Computed values

1. Cs4Ta3Ni3As6 in C222, no. 21: r²SCAN+rVV10 formation energy per atom -0.45 eV atom⁻¹
2. Ca3Se2S in P-3m1, no. 164, at 300 kelvin: r²SCAN+rVV10 lattice thermal conductivity (k_L) 9.6 W/m-K, lattice thermal conductivity without isotope scattering 10 W/m-K, lattice thermal conductivity κ_L for 100 nm grains 6.3 W/m-K, phononic thermal diffusivity 6.1 mm²/s, volumetric heat capacity at constant volume 1.57 MJ/(m³ K), specific-heat-weighted anharmonic phonon linewidth in percent of frequency 0.75
3. Zn3InAlTe6 in R3, no. 146: DFT (PBEsol) CBM effective mass 0.15 m_0
4. CaGeSi in P2/m, no. 10: DFT (r2SCAN) Fermi-level DOS projected onto Ca 3d orbitals (per eV per Ca atom) 0.26, Fermi-level DOS projected onto Ge 4s orbitals (per eV per Ge atom) 0.024, Fermi-level DOS projected onto Ge 4p orbitals (per eV per Ge atom) 0.081, Fermi-level DOS projected onto Si 3p orbitals (per eV per Si atom) 0.065
5. Sc3CoGa5 in Amm2, no. 38: DFT (r2SCAN) atomic volume 16.9 A^3/atom
6. Sr2Ca2SbAsO in I4mm, no. 107: r²SCAN+rVV10 shifted to the HSE06 gap theoretical onset–gap separation (E_onset − E_gap) 0.06 eV, direct absorption onset at α = 10 μm⁻¹ 2.65 eV, absorption coefficient at 589 nm from direct transitions 4.6 per μm, η_max of an ideal 0.5 μm thick solar cell (direct transitions only) 28.2 %
7. CrTeCl in Pmmn, no. 59: r²SCAN+rVV10 ρ_calc 4.87 g cm⁻³, energy above the convex hull of competing phases 41 meV atom⁻¹, cohesive energy (E_coh) 3.44 eV atom⁻¹, total DOS at the Fermi energy 0.21 per eV per atom
8. MgNiO3 in R-3, no. 148, n-type carriers: r²SCAN+U + spin-orbit coupling (remark: The electrons are so heavy that they may hop rather than move in bands, which the calculation assumes) thermopower at 300 K for a doping level of 1e+18 cm⁻³ -824 μV/K, thermopower at 300 K for a doping level of 1e+19 cm⁻³ -626 μV/K, thermopower at 300 K for a doping level of 1e+20 cm⁻³ -427 μV/K, thermopower at 300 K for a doping level of 1e+21 cm⁻³ -230 μV/K